r2SCAN gives tetragonal MnPt9Ta2 [P4/mmm] a unit-cell volume of 185.8 Å³, a number of atoms in the cell of 12 and a volume per atom of 15.49 Å³.
r²SCAN+rVV10 predicts that triclinic Ag4CoS3 [P-1] has a unit-cell volume (Z = 2) of 312.0 Å³.
PBE+rVV10L predicts that Cu [Fm-3m] has a unit-cell volume (4 atoms) of 47.25 Å³.
r²SCAN+rVV10 gives Ti5Ru3 [P4/mmm] a unit-cell volume of 118.6 Å³, a number of atoms in the cell of 8 and a volume per atom of 14.82 Å³.
r2SCAN predicts that RbLiTiF6 [P312] has a unit-cell volume of 142.9 Å³, a number of formula units Z of 1 and a volume per atom of 15.88 Å³.
HSE06 gives tetragonal Au2Mn [I4/mmm] a unit-cell volume of 102.8 Å³, a number of formula units Z of 2 and a volume per atom of 17.14 Å³.
SOGGA predicts that Hg4ZnSe2Te3 [Imm2] has a unit-cell volume of 608.7 Å³ and a number of formula units Z of 2.
r²SCAN+SOC gives orthorhombic NbB2 (niobium diboride) [Pmmn] a unit-cell volume of 63.49 Å³ and a number of formula units Z of 2.
MACE-MPA-0+D3(BJ) (machine-learned potential) predicts that YAlO3 [Pnma] has a unit-cell volume of 205.2 Å³ and a number of formula units Z of 4.
r²SCAN+U gives monoclinic Co3CuKO8 [C2/m] a unit-cell volume (26 atoms) of 355.7 Å³.
r²SCAN+rVV10 predicts that orthorhombic IrRh2Zn5 [Pnma] has a unit-cell volume (32 atoms) of 427.2 Å³.
HSE06 gives HgGa2Se2 [R-3m] a unit-cell volume (hexagonal axes, Z = 3) of 448.5 Å³ and a volume per atom of 29.90 Å³.
r2SCAN predicts that Y2MnIr3Si4 [P-4m2] has a unit-cell volume (10 atoms) of 166.8 Å³.
r2SCAN gives YBO2Se [Cmc21] a unit-cell volume (Z = 4) of 388.4 Å³.
PBEsol predicts that trigonal C3Nb2Zr [P-3m1] has a unit-cell volume of 69.18 Å³ and a number of atoms in the cell of 6.
HSE06 predicts that tetragonal AlGaIr4Ni2 [P4/mmm] (remark: doubtful) has a unit-cell volume of 105.4 Å³, a number of formula units Z of 1 and a volume per atom of 13.17 Å³.
r2SCAN predicts that cubic HfS2 (hafnium disulfide) [Fd-3m] has a unit-cell volume (48 atoms) of 1102 Å³.
r2SCAN predicts that rhombohedral Cu3InO6 [R-3m] has a unit-cell volume (hexagonal axes) of 1156 Å³ and a number of formula units Z of 9.
PBEsol predicts that tetragonal PbTa2O6 (lead metatantalate) [P4/mmm] has a unit-cell volume (9 atoms) of 124.5 Å³.
LDA predicts that fluorite-type chromium dihydride (remark: not the ground state; doubtful) has a unit-cell volume (Z = 4) of 64.52 Å³.
PET-OMAD-S (machine-learned potential) predicts that cubic GaNi2Ta [Fm-3m] has a unit-cell volume of 205.9 Å³ and a number of formula units Z of 4.
PBEsol gives HfTa2C2Si [P-3m1] a unit-cell volume (6 atoms) of 79.55 Å³ and a volume per atom of 13.26 Å³.
r2SCAN gives orthorhombic BaCa3S4 [Cmmm] a unit-cell volume (16 atoms) of 410.1 Å³.
TM gives tetragonal Mg2NiPt9 [P4/mmm] a unit-cell volume of 175.2 Å³, a number of formula units Z of 1 and a volume per atom of 14.60 Å³.
HSE06 gives orthorhombic CRu2 [Pnnm] a unit-cell volume (6 atoms) of 66.37 Å³.
HSEsol gives monoclinic NPZn [Cc] a unit-cell volume (Z = 8) of 307.2 Å³.
PBEsol gives SnGe2SiO8 [P-1] a unit-cell volume of 115.8 Å³ and a number of formula units Z of 1.
r2SCAN predicts that hexagonal GaV3Zr2 [P63/mmc] has a unit-cell volume of 206.0 Å³ and a number of formula units Z of 2.
PBE predicts that A15 niobium-tin [Pm-3n] has a unit-cell volume of 149.8 Å³, a number of atoms in the cell of 8 and a volume per atom of 18.72 Å³.
vdW-DF predicts that orthorhombic AsB3PSb [Imm2] has a unit-cell volume of 183.7 Å³ and a number of atoms in the cell of 12.
PBEsol predicts that tetragonal Ge2Os4Y [P42/mnm] has a unit-cell volume of 224.6 Å³ and a number of atoms in the cell of 14.
PBE predicts that HfNbCSi [R3m] has a unit-cell volume (hexagonal axes, 12 atoms) of 179.2 Å³.